Simulation summary

1. Be2TeS in I-42d, #122: hybrid DFT (HSE06) optical permittivity ε_opt 6.06, index of refraction (n) 2.46, refractive index anisotropy (Δn) 0.006, electronic zero-frequency reflectivity R(0) 0.178, electronic contribution to the polarizability 10.9 Å³ per formula unit
2. Cs3Ti2Br9 in Cmc21: r2SCAN+U+rVV10 and HSE06 optical permittivity ε_opt 3.42, ionic dielectric constant 3.54, index of refraction (n) 1.85, refractive index anisotropy (Δn) 0.087, electronic zero-frequency reflectivity R(0) 0.089, electronic contribution to the polarizability 49.6 Å³ per formula unit
3. Ca3CoSe4O12 in I4_1/a, #88: r2SCAN+U and HSE06 optical permittivity ε_opt 2.80, ionic dielectric constant 4.89, index of refraction (n) 1.67, refractive index anisotropy (Δn) 0.035, electronic zero-frequency reflectivity R(0) 0.064, electronic contribution to the polarizability 29.1 Å³ per formula unit
4. Ba2YInSe5 in Cmc21: hybrid DFT (HSE06) optical permittivity ε_opt 5.90, index of refraction (n) 2.43, refractive index anisotropy (Δn) 0.083, electronic zero-frequency reflectivity R(0) 0.174, electronic contribution to the polarizability 39.6 Å³ per formula unit
5. Pb2In2S5 in C2/m: DFT (r2SCAN) optical permittivity ε_opt 8.81, wavenumber of the softest optical phonon -44 1/cm, highest zone-centre vibrational frequency including the LO shift 293 1/cm, maximum refractive index n over all polarization directions 3.09, average Born effective charge of In 3.87 e
6. ZrSrN2 in R-3m, #166: hybrid DFT (HSE06) optical permittivity ε_opt 7.80, index of refraction (n) 2.79, refractive index anisotropy (Δn) 0.201, electronic zero-frequency reflectivity R(0) 0.223, electronic contribution to the polarizability 9.65 Å³ per formula unit
7. Sc2GeS4 in Pnma: hybrid DFT (HSE06) optical permittivity ε_opt 7.48, index of refraction (n) 2.74, refractive index anisotropy (Δn) 0.152, electronic zero-frequency reflectivity R(0) 0.216, electronic contribution to the polarizability 24.2 Å³ per formula unit
8. bismutocolumbite (NbBiO4): DFT (r2SCAN) optical permittivity ε_opt 5.54